DFT results

When Zr3Ni in Cmcm is calculated with r²SCAN, the energy above hull (E_hull) is 5 meV atom⁻¹, the cohesive energy of the solid is 5.65 eV/atom, the density of states at the Fermi level is 1.11 per eV per atom, the band-structure Sommerfeld coefficient γ_band is 10.48 mJ/(mol K²) and the ρ is 6.93 g/cm^3.
When La4NiAu in P21/m is calculated with r²SCAN, the energy above hull (E_hull) is 30 meV atom⁻¹, the cohesive energy of the solid is 4.36 eV/atom, the density of states at the Fermi level is 0.88 per eV per atom, the band-structure Sommerfeld coefficient γ_band is 12.48 mJ/(mol K²), the ρ is 7.45 g/cm^3 and the spin-orbit-corrected formation energy per atom is -0.402 eV/atom.
When amorphous Si57Y27Zr16 oxide is calculated with r2SCAN+rVV10 (remark: a learned potential made the glass), the vibrational entropy at 300 K is 2.02 k_B per atom and the zero-point energy per atom is 87.4 meV atom⁻¹.
We ran r2SCAN+rVV10 on Y2Se in Cmcm and found that its energy above hull (E_hull) is 13 meV atom⁻¹, its cohesive energy of the solid is 5.14 eV/atom, its density of states at the Fermi level is 0.67 per eV per atom, its band-structure Sommerfeld coefficient γ_band is 4.74 mJ/(mol K²) and its ρ is 5.15 g/cm^3.
We ran r2SCAN+rVV10 on amorphous C91H9 at 3.464 g/cm³ (remark: a learned potential made the glass; the glass is under strong stress) and found that its vibrational entropy at 300 K is 0.314 k_B per atom and its zero-point energy per atom is 201 meV atom⁻¹.
When Sr2YPtO6 in P2_1/c is calculated with r²SCAN, the C_V at 50 K is 42 J/(mol K), the C_V at 100 K is 101 J/(mol K), the C_V at 200 K is 172 J/(mol K), the C_V at 298 K is 204 J/(mol K), the C_V at 600 K is 236 J/(mol K) and the C_V at 1000 K is 244 J/(mol K).
When wurtzite-stannite Cu2HgGeS4 in Pmn2_1 is calculated with r²SCAN, the C_V at 50 K is 61.6 J/(mol K), the C_V at 100 K is 113.6 J/(mol K), the C_V at 200 K is 164.8 J/(mol K), the C_V at 298 K is 182.4 J/(mol K), the C_V at 600 K is 195.2 J/(mol K) and the C_V at 1000 K is 197.6 J/(mol K).
We ran PBEsol+DMFT on Mg3HfTi2Ni6 in Cmmm and found that its Sommerfeld coefficient is 23.44 mJ/(mol K²).
When NiSi2P3 in Imm2 (+3% [100] uniaxial strain, lateral dimensions fixed) is calculated with PBEsol+DMFT, the Sommerfeld coefficient is 4.944 mJ/(mol K²).
When Rb(NH3)2Se in C2/c is calculated with r2SCAN+rVV10, the energy above hull (E_hull) is 30 meV atom⁻¹, the cohesive energy of the solid is 3.20 eV/atom, the density of states at the Fermi level is 0.009 per eV per atom, the band-structure Sommerfeld coefficient γ_band is 0.2 mJ/(mol K²) and the ρ is 2.52 g/cm^3.
We ran r²SCAN on LaCuSi3 in Cmmm and found that its energy above hull (E_hull) is 82 meV atom⁻¹, its cohesive energy of the solid is 4.81 eV/atom, its density of states at the Fermi level is 0.22 per eV per atom, its band-structure Sommerfeld coefficient γ_band is 2.65 mJ/(mol K²) and its ρ is 5.15 g/cm^3.
We ran r²SCAN on La2Pd5Cu2Ag in P4/mbm and found that its energy above hull (E_hull) is 41 meV atom⁻¹, its cohesive energy of the solid is 4.47 eV/atom, its density of states at the Fermi level is 0.31 per eV per atom, its band-structure Sommerfeld coefficient γ_band is 7.4 mJ/(mol K²) and its ρ is 9.69 g/cm^3.